DFT results

| Formula | Symmetry | System | Functional | Remark | Result | experiment |
|---|---|---|---|---|---|---|
| TlSnVI6 | P312 | - | r2SCAN+U+rVV10 | - | 3d orbital population per V atom (occupied states) 3.7; normalized first moment of the occupied V 3d projected density of states about the VBM -1.18 eV; 5p orbital population per I atom (occupied states) 5.3; normalized first moment of the occupied I 5p projected density of states about the VBM -2.22 eV | - |
| Y<sub>4</sub>SbTeSe<sub>2</sub> | #10 | - | r2SCAN+rVV10 | - | C44 63.2 GPa; C55 63.4 GPa; C66 43.4 GPa; C15 -27.6 GPa; C25 27.1 GPa; C35 0.0 GPa | - |
| PuIn<sub>3</sub> | #221 | - | r²SCAN | - | R(450 nm) 65 %; R(550 nm) 68 %; R(633 nm) 70 %; R(650 nm) 70 % | - |
| K<sub>4</sub>(Se<sub>2</sub>)(SeH)<sub>2</sub> | #12 | - | r2SCAN+rVV10 | - | electron effective mass m<sub>n</sub>* (density of states) 1.3 mₑ; effective DOS N<sub>c</sub> (T = 300 K) 3.9e+19 cm^-3; energy of the next conduction band above the lowest one 0.75 eV; hole mass 1.9 mₑ; density of states effective mass of holes 2.3 mₑ; effective density of states in the valence band at 300 K 9e+19 cm^-3 | - |
| C16H36Ag2N4O5 | C2 | - | r2SCAN+rVV10 | - | G-modulus 3.6 GPa; Young's modulus 10.0 GPa; Poisson's ratio (μ) 0.38; calculated density 1.80 g/cm3; bulk modulus 12.7 GPa; universal anisotropy index A^U 5.1 | - |
| Sc<sub>5</sub>Co<sub>2</sub>Ga | #140 | - | r²SCAN | - | net magnetic moment μ 0.00 μ_B/atom | - |
| YbHg (111) [Pm-3m]/Na<sub>3</sub>Sb (0001) [P6<sub>3</sub>/mmc] stack | - | - | r2SCAN+rVV10 with HSE06 band edges | this method failed a lab check: a barrier's change between two metals on one substrate | n-type Schottky barrier -0.143 eV; p-type Schottky barrier 1.03 eV | - |
| scandium monoselenide | #194 | (10-10) slab | r²SCAN | - | surface formation energy 0.81 J m⁻² | - |
| Bi2Mo3O12 | P21/c | - | r2SCAN+rVV10 | - | G-modulus 33 GPa; Young's modulus 84 GPa | - |
| Li2ThSnSe4 | P2/m | - | r2SCAN+rVV10 | - | E_above_hull 51 meV atom⁻¹; cohesive energy 4.35 eV/atom; calculated density 5.75 g/cm3; formation energy per atom including spin-orbit coupling -1.361 eV/atom | - |
| CuAl/O-terminated diamond (110) | - | - | r2SCAN with HSE06 band edges | this method failed its lab check | n-type Schottky barrier 3.19 eV; p-type Schottky barrier 2.11 eV | - |
| RuAu3Al4 | P4/mmm | - | r²SCAN | - | formation energy per atom -0.37 eV/atom | - |
| Zn<sub>3</sub>(HPO<sub>4</sub>)(SeO<sub>3</sub>)<sub>2</sub>·H<sub>2</sub>O | #2 | - | r²SCAN | - | rate of change of the band gap with pressure -45.2 meV/GPa; theoretical change in band gap per unit volumetric strain 2.63 eV; theoretical a<sub>V</sub> (lowest direct gap) 2.78 eV; bulk modulus 58.2 GPa | - |
| LiCl | P63mc | - | r²SCAN | - | G-modulus 9.2 GPa; Young's modulus 24.8 GPa; Poisson's ratio (μ) 0.34; calculated density 1.72 g/cm3; bulk modulus 26.3 GPa; universal anisotropy index A^U 0.03 | LiCl (Fm-3m): density = 2040 kg/m³, bulk modulus = 29.8 GPa; LiCl (NaCl structure, Fm-3m): Young's modulus = 47.97 GPa (polycrystal, 298 K, Voigt-Reuss-Hill average of single-crystal constants, from single-crystal elastic constants); LiCl (rock salt, Fm-3m): shear modulus = 20.04 GPa (300 K, Hill average of single-crystal constants, ultrasonic pulse), Poisson's ratio = 0.248 (295 K, Hill average of single-crystal constants, ultrasonic pulse) |
| Sr<sub>2</sub>PtRuO<sub>6</sub> | #12 | - | r²SCAN | without LO-TO splitting | highest-frequency Γ mode without LO–TO splitting 723 cm-1 | - |
| Bi<sub>2</sub>Se<sub>2</sub>Cl<sub>7</sub> | #85 | - | r2SCAN+rVV10 | - | calculated density 4.77 g/cm3 | - |
| WMo | #67 | - | r²SCAN | - | CIELAB lightness L* 80; a* 1; CIE b* 1; CIELAB chroma C* 1 | - |
| In (110) [I4/mmm]/AlTaO<sub>4</sub> (010) [Pbcn] stack | - | - | r2SCAN+rVV10 with HSE06 band edges | this method failed a lab check: a barrier's change between two metals on one substrate | n-type Schottky barrier 1.17 eV; p-type Schottky barrier 3.81 eV | - |
| U<sub>2</sub>Ru<sub>2</sub>Sn | #127 | - | r²SCAN | - | site-resolved magnetic moment (U) 1.64 μ_B; site-resolved magnetic moment (Ru) -0.39 μ_B | - |
| TiTaSi | #70 | - | r²SCAN | - | N(E<sub>F</sub>) with SOC 0.66 per eV per atom; E<sub>coh</sub> (SOC) 6.28 eV/atom | - |
| Ba<sub>2</sub>AuCu | #160 | +1.2% uniaxial strain along [1-100] | PET-OMAD-S (machine-learned potential) | - | lowest ω<sub>opt</sub>(Γ) (< 0 if imaginary) 76.93 cm-1 | - |
| CaAu | Cmcm | - | PBEsol + SOC | - | ħω_p 4.7 eV; Fermi velocity v<sub>F</sub> (rms) 0.51 ×10⁶ m/s; ω<sub>log</sub> 9.6 meV; λ-weighted rms phonon frequency √⟨ω²⟩ 13 meV; λ⟨(ħω)²⟩ 64 meV²; median phonon energy weighted by α²F(ω)/ω 9.5 meV | - |
| interfacial Cl interstitial, TiGe<sub>2</sub>(010) on Ge(001) | - | 1.24×10¹⁴ per cm² | r²SCAN | another sort of site lies lower; the contact is strongly strained; an idealized interface; this method failed its lab check | E<sub>rel</sub> of an interstitial in bulk Ge vs. the main interface site 3.16 eV; site energy w.r.t. the main interface site (substituting for Ge, 1st TiGe<sub>2</sub> atomic layer) -0.15 eV; ΔE (main interface site → interfacial interstitial site) 0.00 eV; energy difference, bulk interstitial in TiGe<sub>2</sub> minus principal interface site 3.71 eV; E(Ge site, bulk TiGe<sub>2</sub>) − E(main interface site) 1.62 eV | - |
| Hf<sub>2</sub>TiAgN | #123 | - | r²SCAN | - | imaginary dielectric function ε<sub>2</sub> (interband only) at 3 eV 16; imaginary dielectric function ε<sub>2</sub> (interband only) at 5 eV 7.2 | - |